DFT results

Within vdW-DF2, orthorhombic barium dihydride is found to have a formation energy of -0.67 eV per atom. Experiment gives it a formation enthalpy of -41 kcal/mol (298 K).
Within r2SCAN+rVV10, a-Hf0.62La0.25Zr0.13O1.12N0.5 (remark: a learned potential made the glass; this method failed its lab check; its conductivities tend to be low) is found to have a Allen-Feldman thermal conductivity (100 K) of 0.402 W/(m K), a Allen-Feldman thermal conductivity (150 K) of 0.539 W/(m K), a Allen-Feldman thermal conductivity (200 K) of 0.640 W/(m K), a Allen-Feldman thermal conductivity (250 K) of 0.712 W/(m K), a Allen-Feldman thermal conductivity (400 K) of 0.826 W/(m K) and a Allen-Feldman thermal conductivity (500 K) of 0.861 W/(m K).
Within DFT-LDA, BaCaPt [#129] (remark: doubtful) is found to have a density of states within about 0.2 eV of the Fermi level of 0.542 states/eV per atom.
Within r2SCAN + spin-orbit coupling, n-type conduction in calcium hydride iodide [#129] is found to have a highest power factor over relaxation time (with a coefficient of at least 100 microvolt per K, 300 K) of 6.1 ×10¹⁰ W/(m K² s) and a highest power factor over relaxation time (with a coefficient of at least 100 microvolt per K, 600 K) of 23 ×10¹⁰ W/(m K² s).
Within r2SCAN+rVV10 shifted to the HSE06 gap, ScTeCl [#59] is found to have a theoretical onset above band gap of 0.58 eV, an onset of direct absorption at 10 per μm of 2.55 eV, a direct absorption at 589 nm of 6.9 per μm and an efficiency of an ideal solar cell 0.5 μm thick by direct absorption of 17.7 %.
A hydrogen interstitial defect next to substitutional yttrium on the hafnium site (H_i–Y_Hf) in hafnium dioxide [#29] was studied in HSE, where its net spin moment (charge +1) equals 1 μB, its net spin moment (charge 0) equals 0 μB and its net spin moment (charge -2) equals 0 μB.
zincblende magnesium telluride was studied in Meep, on r2SCAN+rVV10 with the gap of HSE06, where its wire-grid extinction ratio at 193 nm equals 27.8 dB and its wire-grid transmittance at 193 nm equals 28 %.
Within r2SCAN+rVV10, Cs2PrErSe4 [#10] is found to have a distance to the next valence band of 0.00 eV.
Within r2SCAN+rVV10, C6H14N4O4S [#15] is found to have an energy above hull of 143 meV/atom, a cohesive energy of 4.33 eV/atom and a density of 1.65 g/cm³.
ε-Ag3Sn (biaxially strained by -2% in the (001) plane) was studied in WC, where its theoretical band gap equals 0.00 eV. In the lab, unstrained Ag3Sn (Pmmn) shows a band gap of 0 eV (a metal, no gap).
Within r2SCAN+rVV10, In2Bi [#139] is found to have a states at the Fermi level per eV per atom of its element (In 5s) of 0.14, a states at the Fermi level per eV per atom of its element (In 5p) of 0.28, a states at the Fermi level per eV per atom of its element (Bi 6s) of 0.037 and a states at the Fermi level per eV per atom of its element (Bi 6p) of 0.55.
Within r2SCAN+U+rVV10, KNiAsCl6 [#149] is found to have an other spins edge below the valence band top of 0.07 eV and an other spins edge above the conduction band bottom of 0.82 eV.
A freestanding sheet of Sn2S3Se [#12] (layer count 1) was studied in HSE06+D3, where its cleavage energy equals 0.20 J/m².
ScAlCO [#186] (ε_[1-100] = -0.8%, uniaxial) was studied in r²SCAN, where its energy relative to the unstrained cell equals 0.826 meV/atom and its uniaxial stress, positive in tension equals -2.644 GPa.
ScWC (110) [#74] was studied in GGA-PBEsol, where its work function equals 3.80 eV.
Tl2U2HfSe6 [C2/m] was studied in HSE, where its theoretical band gap equals 0.68 eV.
Within r²SCAN, Ca6MgAg5 [#10] is found to have a reflectance (450 nm) of 49 %, a reflectance (550 nm) of 62 %, a reflectance (633 nm) of 67 % and a reflectance (650 nm) of 66 %.
TiMo2GaC2 [#194] was studied in PET-OMAD-S (machine-learned potential), where its bulk modulus equals 212 GPa.
Bi4Se3S3 (013) [#26] was studied in r2SCAN+rVV10, where its surface energy equals 0.37 J/m².
Y8NiTe4Se3 [R-3m] was studied in r2SCAN+rVV10, where its plasma frequency equals 1.91 eV, its rms Fermi velocity equals 3.32 ×10⁵ m/s and its resistivity times mean free path equals 48.5 ×10⁻¹⁶ Ω m².
Cu2Mn(PO4)2 [#1] was studied in r2SCAN+U, where its energy above hull equals 6 meV/atom and its density equals 4.17 g/cm³.
Within r²SCAN, HfTiPd [P4/mmm] is found to have a field gradient Vzz (Hf) of 4.08 ×10²¹ V/m², a field gradient's asymmetry (Hf) of 0.00, a quadrupole coupling size (Hf) of 332 MHz, a highest NQR line (Hf) of 71.2 MHz, a field gradient Vzz (Ti) of 1.39 ×10²¹ V/m² and a field gradient's asymmetry (Ti) of 0.00.
Within r²SCAN, Mg8Sn2Bi [C2/m] is found to have a shear modulus of 17.7 GPa, a Young's modulus of 45.8 GPa, a Poisson ratio of 0.29, a density of 4.08 g/cm³, a hydrostatic bulk modulus of 36.5 GPa and a universal anisotropy index of 0.48.
the cubic CaSe(100)/orthorhombic Ag2SO4(001) heterojunction was studied in r2SCAN+rVV10 with HSE06 band edges, where its valence offset (film less substrate) equals 0.71 eV and its conduction offset (film less substrate) equals 0.39 eV.
Within r2SCAN+U ΔSCF, scaled to measurement, La4Ga2O9 [P21/c] is found to have an estimated energy of Ce³⁺'s lowest 4f-5d absorption of 2.99 eV.
The carbon self-interstitial (C_i) in Ta3AlC [#63] was studied in r²SCAN, where its binding energy of one added C atom equals -0.33 eV, its volume that one added C atom takes up equals 8.2 Å³ and its change of the cell's net moment with one C atom added equals 0.00 μB.
Within r²SCAN, a random alloy of Zr0.875Nb0.125O2 [P21/c] is found to have a mean sizes of spin moments in atomic spheres (Nb) of 0.41 μB.
Ba3Ir2Si4 [#12] was studied in r²SCAN, where its absorption of a small sphere in water (400 to 700 nm) equals 20 μm²/μm³ and its absorption of a small sphere in water (700 to 1350 nm) equals 8.1 μm²/μm³.
C2H14CuF8N2O4V2 [P-1] was studied in r2SCAN+U+rVV10, where its elastic constant (C24) equals -0.4 GPa, its elastic constant (C25) equals -1.8 GPa, its elastic constant (C26) equals -16.6 GPa, its elastic constant (C34) equals -3.7 GPa, its elastic constant (C35) equals -3.7 GPa and its elastic constant (C36) equals -5.7 GPa.
Ca2Rh5AlB2 [#127] was studied in r²SCAN (remark: metallic, and in good metals electrons carry most of the heat), where its bulk over shear modulus equals 2.00, its longitudinal sound speed equals 5.96 km/s, its transverse sound speed equals 3.27 km/s, its mean sound speed equals 3.64 km/s, its Debye temperature equals 452 K and its minimum lattice thermal conductivity equals 1.2 W/(m K).
Within PET-OMat-S (machine-learned potential), Hf5Fe4Ga [#123] is found to have an elastic constant C44 of 57.33 GPa, a Poisson's ratio (Hill average) of 0.319, a longitudinal speed of sound in a polycrystal of 4.296 km/s, a transverse speed of sound in a polycrystal of 2.213 km/s and an elastic Debye temperature of 292.4 K.
Within r²SCAN, Ge3Si7 [#44] is found to have a density of 3.299 g/cm³, a mean distance to the nearest neighbour of 2.376 Å, a lattice constant a of 3.893 Å, a lattice constant b of 3.895 Å, a lattice constant c of 27.52 Å and a mean distance from the Ge site to its 4 nearest neighbours of 2.406 Å.